First-principles data

With DFT (r2SCAN), we obtain for V3Mn2Rh intermetallic in P4/mmm, tetragonal an electric field gradient V_zz at Mn of 0.22 ×10²¹ V/m², a (V_xx − V_yy)/V_zz at the Mn site of 0.00, a magnitude of e²qQ/h at the Mn site of 1.79 MHz, a highest Mn NQR frequency of 0.536 MHz, an electric field gradient V_zz at Rh of -1.40 ×10²¹ V/m² and a (V_xx − V_yy)/V_zz at the Rh site of 0.00.